DFT results

crystal  symmetry  system  method  shearing stress [GPa]
Y4Bi3Sb  Pm-3m, No. 221  strained +3% in shear between [110] and [001]  LDA  0.458